1. YSc4InN6 (C2/m): r2SCAN unit cell volume 293.3 Å³, number of atoms in the cell 24
2. Sb1 Ta1 Ti1 (I4/mmm, no. 139): r²SCAN+SOC unit-cell volume (Z = 4) 233.2 Å³
3. Ge2 Ni1 Pd2 Ti1 (P-4m2, no. 115): r2SCAN unit cell volume 90.56 Å³, number of formula units Z 1, volume per atom 15.09 Å³
4. Co1 W1 (P-6m2, no. 187): PBE unit-cell volume 27.07 Å³, number of formula units Z 1
5. CuHfF6 (C2/m): r²SCAN+U unit-cell volume 249.1 Å³, number of formula units Z 2, volume per atom 15.57 Å³
6. A15 Nb3Pb: MACE-MPA-0 (machine-learned potential) conventional cell volume 154.8 Å³, number of formula units Z 2
7. Bi4 Gd3 Ni3 (I-43d, no. 220): r2SCAN cell volume (Z = 4) 917.6 Å³
8. Ni3 Pt1 (C2/m, no. 12): MEAM (force field) unit cell volume 191.5 Å³, number of atoms in the cell 16
9. Br2 Cl4 Rb2 Te1 (I4/mmm, no. 139): r²SCAN+SOC conventional cell volume 581.3 Å³, number of formula units Z 2
10. Zr3TaSi4C8 (P1): SevenNet-l3i5 (machine-learned potential) conventional cell volume (16 atoms) 206.0 Å³, volume per atom 12.87 Å³
11. Ba2 Ca2 Cs1 H5 S6 Sr4 (I4/mmm, no. 139): r²SCAN0 unit-cell volume 971.2 Å³, number of formula units Z 2
12. WFeB (Pnma): r2SCAN unit-cell volume (12 atoms) 125.3 Å³